Computed values

Within hybrid DFT (HSE06), AlPbPd2 (space group P2_1/c) is found to have a volume of 18.2 Å³/atom.
AgZn2InS4 (space group I-4) (carriers: electrons) was studied in full matrix elements in PBEsol, on HSE06's bands, where its electron mobility from full matrix elements equals 490 cm²/(V s).
Within DFT (r2SCAN), Al in dilute solid solution in Fe2NZr4 (space group Fd-3m) (remark: it replaces Fe; with a chemical potential of -0.3 eV for the replaced atom) is found to have a heat of solution from its element of -1.12 eV.
AgPd5Zn4 (space group P4/mmm) was studied in DFT (r2SCAN), where its nearest neighbours (Pd–Zn) equals 2.58 Å and its nearest neighbours (Pd–Ag) equals 2.84 Å.
A neutral Se-on-S antisite defect (site 4 of 5) in a sheet of GeS5Se5Sn4 (periodic cell with 30 atoms) was studied in HSEsol, where its calculated widest gap near the Fermi level equals 1.336 eV and its calculated gap between filled and empty levels equals 1.336 eV.
Al2CoHf (space group Cmcm) was studied in DFT (r2SCAN), where its volume equals 15.3 Å³/atom.
Within r²SCAN+rVV10 with HSE06 band edges, a cubic PbTe(100)/tetragonal HgCdTe2(001) [zincblende (100)] stack is found to have a valence offset (film less substrate) of 0.413 eV and a conduction offset (film less substrate) of 0.366 eV.
Within GFN1-xTB (tight binding), Ag8Al (space group I4/mmm) (+3% biaxial strain in the (110) plane, other dimensions held) is found to have an energy relative to the unstrained cell of 19.18 meV/atom and a mean in-plane stress, positive in tension of 5.061 GPa.
Co2CuGe2 (space group P-6m2) was studied in DFT (r2SCAN), where its volume equals 13.2 Å³/atom.
Within r²SCAN+rVV10, BeCdTe2 (space group P-4m2) is found to have a bulk modulus of 51 GPa.
Within DFT (r2SCAN), NaC2O3N2H3 (space group P21/m) is found to have an energy above hull of 579 meV/atom, a cohesive energy of 4.16 eV/atom and a density of 1.91 g/cm³.
Within optB86b-vdW, copper monoxide (space group P4_2/mmc) ((110) in-plane biaxial strain of +2.25%, no out-of-plane cell relaxation) is found to have a density of states within about 0.2 eV of the Fermi level of 0.566 states/eV per atom, a mean Fermi velocity of 2.923 10⁵ m/s, an energy relative to the unstrained cell of 11.67 meV/atom and a mean in-plane stress, positive in tension of 7.763 GPa.